DFT results

Within r²SCAN+rVV10, PtTeS in C2/m is found to have a number of electrons in occupied 5d states per Pt atom of 8.5, an occupied Pt 5d band center relative to the Fermi level of -4.56 eV, a number of electrons in occupied 5s states per Te atom of 1.9, an occupied Te 5s band center relative to the Fermi level of -12.19 eV, a number of electrons in occupied 5p states per Te atom of 3.9 and an occupied Te 5p band center relative to the Fermi level of -4.16 eV.
Ti3Sn7O20 in Cmmm was studied in DFT-r2SCAN, where its high-frequency edge of the phonon DOS equals 780 cm^-1, its arithmetic mean of the phonon frequencies equals 384 cm^-1, its θD (from mean phonon frequency) equals 736 K, its width of the widest forbidden frequency range between phonon bands equals 0 cm^-1, its zero-point vibrational energy (ZPVE) equals 71.4 meV/atom and its gravimetric heat capacity at constant volume (298 K) equals 0.428 J/g·K.
Within r²SCAN+rVV10, RbLiHgTe2 in I-4m2 is found to have a theoretical energy band gap of 1.02 eV.
Within DFT-r2SCAN, the (0001) surface of Hf3Al4C6 in R-3m (ending in Al over C) is found to have a surface energy σ of 1.17 J m⁻².
Interstitial N in Zn4P6ON12 in I-43m (in equilibrium with the phases into which the crystal would decompose) was studied in r²SCAN with HSE06 band edges, where its energy of formation for net charge +1 with the electron chemical potential at the VBM equals 2.52 eV, its energy of formation for net charge 0 with the electron chemical potential at the VBM equals 3.83 eV and its energy of formation for net charge -1 with the electron chemical potential at the VBM equals 7.02 eV.
Electrons in Bi10O12(SeO4)3 in C2 was studied in HSE06+SOC, where its highest power factor normalised by the relaxation time at 300 K equals 5.2 ×10¹⁰ W/(m K² s), its highest power factor normalised by the relaxation time at 600 K equals 9.5 ×10¹⁰ W/(m K² s) and its highest power factor normalised by the relaxation time at 900 K equals 12 ×10¹⁰ W/(m K² s).
Y2Mo3O12 in Pba2 was studied in DFT-r2SCAN, where its RMS atomic displacement (Y, a axis, 298 K) equals 0.083 Å, its RMS atomic displacement (Y, b axis, 298 K) equals 0.082 Å, its rms thermal displacement of Y atoms parallel to c at 298 K equals 0.083 Å, its RMS atomic displacement (Mo, a axis, 298 K) equals 0.084 Å, its RMS atomic displacement (Mo, b axis, 298 K) equals 0.083 Å and its rms thermal displacement of Mo atoms parallel to c at 298 K equals 0.081 Å.
GaAl4Sb5 in Imm2 (at 600 K) was studied in r²SCAN+rVV10, where its median heat-carrier MFP equals 330 nm, its median phonon group velocity (heat-carrying modes) equals 2.5 km/s and its median heat-carrier lifetime equals 130 ps.